B1WC predicts that C2HgN2Se2 in C2/m has a computed min. direct gap of 3.116 eV.